HSE06 hybrid DFT run on Cr(NH3)3Br3 in P-1, no. 2 finished: calculated band gap = 3.45 eV
r2SCAN meta-GGA run on molybdenum diarsenide in C2/m, no. 12 finished: nearest neighbours (As–As) = 2.44 Å, nearest neighbours (Mo–As) = 2.58 Å
SG4 run on Ca3SeC3 in P-6m2, no. 187, -2.25% uniaxial strain along [0001], other dimensions held finished: lowest optical phonon at the zone centre (negative if imaginary) = 79.16 cm⁻¹
r2SCAN meta-GGA run on ZrIrSn in P-62m, no. 189 finished: density = 11.54 g/cm³, energy above competing phases = 18 meV/atom, cohesive energy = 6.14 eV/atom, states at Fermi level = 0.15 per eV per atom